DFT results

## C8H6ClNO4 (P-1)
r2SCAN+rVV10 results
calculated lowest direct bandgap: 3.17 eV

## Li2Ba2Mn6P4OSe2 (I4/mmm)
HSE06 hybrid DFT results
calculated lowest direct bandgap: 1.26 eV

## Te3Tl2Zr (C2/m)
HSE06 hybrid DFT results
calculated lowest direct bandgap: 0.76 eV
calculated band gap in the presence of spin-orbit coupling: 0.40 eV

## K3Nd3P4S16 (C2/c)
HSE06 hybrid DFT results
remark: 4f levels left out
calculated lowest direct bandgap: 3.45 eV